DFT-r2SCAN gives monoclinic BaMg11Pd in C2/m, no. 12 a plasma frequency of 4.15 eV, a rms Fermi velocity of 5.52 ×10⁵ m/s, a resistivity times mean free path of 17.4 ×10⁻¹⁶ Ω m², a lowest plasma frequency of 3.88 eV, a highest plasma frequency of 4.57 eV and a resistivity times mean free path along best axis of 15.4 ×10⁻¹⁶ Ω m².

DFT-r2SCAN predicts that monoclinic Na2CeBiS4 in P2/m, no. 10 has an electrons per atom (filled shells, Ce 5d) of 1.7, an electrons per atom (filled shells, Ce 4f) of 1.2, a band centre from the valence band top (filled shells, Ce 4f) of -0.34 eV, an electrons per atom (filled shells, Bi 6s) of 2.0, a band centre from the valence band top (filled shells, Bi 6s) of -11.16 eV and an electrons per atom (filled shells, Bi 6p) of 2.1.

DFT-r2SCAN predicts that SrZnCr2O8 in R-3 has an electron effective mass of 5.40 m_e.

DFT-r2SCAN gives orthorhombic Fe4CoNi3B4 in Amm2, no. 38 a formation energy of -0.23 eV/atom.

DFT-r2SCAN gives triclinic SrZr(PO4)2 in P-1, no. 2 (at 600 K) a frequency below which heat is carried (50%) of 57 cm-1 and a frequency below which heat is carried (90%) of 489 cm-1.

r²SCAN+rVV10 gives bixbyite In2O3 in Ia-3 a static dielectric constant of 10.3.

PET-OMat-S (machine-learned potential) predicts that tetragonal CaAg6Ge2 in P4/mmm, no. 123 (+1% biaxial strain in the (001) plane) has an energy relative to the unstrained cell of 0.524 meV/atom and a mean in-plane stress, positive in tension of 0.407 GPa.

DFT-PBEsol predicts that gray tin (tin) (+6.75% shear strain between [110] and [001]) has a lowest optical phonon at the zone centre (negative if imaginary) of 180.7 cm⁻¹.

DFT-r2SCAN predicts that SrAlSiN3 in P21 has an elastic constant (C46) of 16.9 GPa.

DFT-HSE06 predicts that rhombohedral NpZr3N6 in R-3, no. 148 has a computed band gap of 2.28 eV.

DFT-r2SCAN gives AgAlGe2As4 in I-4 (temperature: 300, grain: 50) a lattice thermal conductivity along c at 300 K by the Boltzmann equation in r2SCAN of 8.39 W/(m K) and a share of the lattice thermal conductivity in r2SCAN at 300 K that is left in grains of 50 nm of 31 %.

DFT-r2SCAN gives Ti migration by the interstitial mechanism in Si (diamond-cubic, charge +1, unpaired electrons: 3) a migration barrier (in all three dimensions) of 1.96 eV.

DFT-r2SCAN predicts that Cu2CdSiSe4 in I-42m has an electron density of states mass of 0.11 m_e, an effective density of conduction states at 300 K of 9.7e+17 per cm³, a distance to the next conduction band of 1.15 eV, a hole mass of 0.80 m_e, a hole density of states mass of 1.9 m_e and an effective density of valence states at 300 K of 6.8e+19 per cm³.

DFT-r2SCAN gives the (112) facet of tetragonal Pd5TlAs in P4/mmm, no. 123 a work function of 4.67 eV.

DFT-r2SCAN predicts that a hole trapped by its own lattice distortion in tetragonal Al2MoO6 in P4_2/mnm, no. 136 has a trapping energy of 0.21 eV, a level above valence band of 1.28 eV and a distortion energy of 1.07 eV.

r²SCAN+U predicts that tetragonal Cd6FeO8 in I4/mmm, no. 139 has an energy above hull of 47 meV/atom and a density of 7.12 g/cm³.